Computed values

V3Mo2O13 (space group C2/m) was studied in r²SCAN+U, where its volume of the conventional unit cell equals 448.6 Å³ and its number of atoms in the cell equals 36.
GaAl2As2Sb (space group I-4m2) was studied in PET-OMAD-S+D3(BJ) (machine-learned potential), where its volume of the conventional unit cell equals 288.8 Å³ and its number of formula units Z equals 2.
Dy2Pd2Cd (space group P4/mbm) was studied in DFT-PBEsol, where its volume of the conventional unit cell (Z = 2) equals 214.9 Å³ and its volume per atom equals 21.49 Å³.
Within DFT-r2SCAN, WPd6Ga (space group P4/mmm) is found to have a volume of the conventional unit cell of 118.6 Å³ and a number of formula units Z of 1.
Within GFN1-xTB (tight binding), Ga4SbP4As (space group R3m) is found to have a volume of the conventional unit cell (hexagonal axes) of 709.5 Å³ and a number of formula units Z of 3.
B3AlN3As (space group P3m1) was studied in PET-MAD-S 1.6 (machine-learned potential), where its volume of the conventional unit cell equals 138.3 Å³ and its number of formula units Z equals 2.
Within DFT-r2SCAN, RhPdB (space group Fdd2) is found to have a volume of the conventional unit cell of 579.4 Å³ and a number of formula units Z of 16.
Within SevenNet-0 (machine-learned potential), In2Se (space group Pnnm) is found to have a volume of the conventional unit cell of 717.7 Å³ and a number of formula units Z of 8.
Within DFT-PBEsol, Ta2NbRe (space group Fm-3m) is found to have a volume of the conventional unit cell of 265.2 Å³ and a number of formula units Z of 4.
Within PET-OMat-S+D3(BJ) (machine-learned potential), ZrSnS4 (space group P2/m) is found to have a volume of the conventional unit cell (6 atoms) of 133.8 Å³ and a volume per atom of 22.31 Å³.
Within DFT (LDA), NaTlCl3 (space group Fm-3m) is found to have a volume of the conventional unit cell (Z = 8) of 1252 Å³.
LaY2Ga2 (space group Fmmm) was studied in PET-MAD-S 1.6 (machine-learned potential), where its volume of the conventional unit cell equals 547.7 Å³ and its number of atoms in the cell equals 20.